HfTi6Bi in Amm2 / r²SCAN / Hf 5d partial density of states at the Fermi level per eV per Hf atom: 0.65 / Ti 3d partial density of states at the Fermi level per eV per Ti atom: 1.10 / Bi 6s partial density of states at the Fermi level per eV per Bi atom: 0.013 / Bi 6p partial density of states at the Fermi level per eV per Bi atom: 0.15
La4Ce3AcN8 in R-3m / r²SCAN / N 2p partial density of states at the Fermi level per eV per N atom: 0.036
Hf2ZrMn in P4/mmm / r²SCAN / Hf 5d partial density of states at the Fermi level per eV per Hf atom: 0.90 / Zr 4d partial density of states at the Fermi level per eV per Zr atom: 0.81 / Mn 3d partial density of states at the Fermi level per eV per Mn atom: 0.57
La7Pt5In6Ge3 in P-6 / r²SCAN / La 5d partial density of states at the Fermi level per eV per La atom: 0.64 / La 4f partial density of states at the Fermi level per eV per La atom: 0.062 / Pt 5d partial density of states at the Fermi level per eV per Pt atom: 0.12 / In 5s partial density of states at the Fermi level per eV per In atom: 0.014 / In 5p partial density of states at the Fermi level per eV per In atom: 0.41 / Ge 4s partial density of states at the Fermi level per eV per Ge atom: 0.007
CaZr2F11 in Ibam / r²SCAN / Ca 3d partial density of states at the Fermi level per eV per Ca atom: 0.013 / Zr 4d partial density of states at the Fermi level per eV per Zr atom: 0.013 / F 2p partial density of states at the Fermi level per eV per F atom: 0.91
LaMgN3 in P-1 / r²SCAN / La 5d partial density of states at the Fermi level per eV per La atom: 0.12 / La 4f partial density of states at the Fermi level per eV per La atom: 0.078 / N 2p partial density of states at the Fermi level per eV per N atom: 0.24
YPtGa3 in I4mm / r²SCAN / Y 4d partial density of states at the Fermi level per eV per Y atom: 0.64 / Pt 5d partial density of states at the Fermi level per eV per Pt atom: 0.20 / Ga 4s partial density of states at the Fermi level per eV per Ga atom: 0.041 / Ga 4p partial density of states at the Fermi level per eV per Ga atom: 0.27
YZrB4 in Immm / r²SCAN / Y 4d partial density of states at the Fermi level per eV per Y atom: 0.34 / Zr 4d partial density of states at the Fermi level per eV per Zr atom: 0.49 / B 2p partial density of states at the Fermi level per eV per B atom: 0.078
BaPt in Cmcm / r²SCAN / Ba 5d partial density of states at the Fermi level per eV per Ba atom: 0.047 / Pt 5d partial density of states at the Fermi level per eV per Pt atom: 0.051
Ni4Co2PdSe12 in C2/m / r2SCAN+rVV10 / Ni 3d partial density of states at the Fermi level per eV per Ni atom: 0.37 / Co 3d partial density of states at the Fermi level per eV per Co atom: 0.40 / Pd 4d partial density of states at the Fermi level per eV per Pd atom: 0.41 / Se 4p partial density of states at the Fermi level per eV per Se atom: 0.39
ScHfCo2Al4 in Amm2 / r²SCAN / Sc 3d partial density of states at the Fermi level per eV per Sc atom: 0.71 / Hf 5d partial density of states at the Fermi level per eV per Hf atom: 0.73 / Co 3d partial density of states at the Fermi level per eV per Co atom: 0.85 / Al 3p partial density of states at the Fermi level per eV per Al atom: 0.31
Sr2Pt3CuAl4 in P-4m2 / r²SCAN / Sr 4d partial density of states at the Fermi level per eV per Sr atom: 0.49 / Pt 5d partial density of states at the Fermi level per eV per Pt atom: 0.25 / Cu 3d partial density of states at the Fermi level per eV per Cu atom: 0.10 / Al 3p partial density of states at the Fermi level per eV per Al atom: 0.54